Computed values

Crystal; Symmetry; Theory; Unit cell volume [Å³]; Number of atoms in the cell
Al4InSb5; Imm2, No. 44; MACE-MPA-0+D3(BJ) (machine-learned potential); 598.3; 20